Compound  Symmetry  Functional  Result
BaMo2(P2O7)2  #15  r2SCAN+U  mean Ba on-site force constant 71 N/m; mean Mo on-site force constant 385 N/m; mean P on-site force constant 1022 N/m; mean O on-site force constant 368 N/m
vanadium(III) chloride  #2  r2SCAN+U+rVV10  mean V on-site force constant 204 N/m; mean Cl on-site force constant 97 N/m
La3FeO7  #63  r2SCAN+U  mean La on-site force constant 177 N/m; mean Fe on-site force constant 323 N/m; mean O on-site force constant 132 N/m
SnW2O8  #13  DFT (r2SCAN)  mean Sn on-site force constant 370 N/m; mean W on-site force constant 811 N/m; mean O on-site force constant 282 N/m
Sr5Ag2O8  #139  DFT (r2SCAN)  mean Ag on-site force constant 379 N/m; mean Sr on-site force constant 114 N/m; mean O on-site force constant 139 N/m
Cu6TaNbSe8  #216  DFT (r2SCAN)  mean Cu on-site force constant 75 N/m; mean Ta on-site force constant 365 N/m; mean Nb on-site force constant 351 N/m; mean Se on-site force constant 148 N/m
monazite-type lanthanum arsenate  #14  DFT (r2SCAN)  mean La on-site force constant 170 N/m; mean As on-site force constant 796 N/m; mean O on-site force constant 250 N/m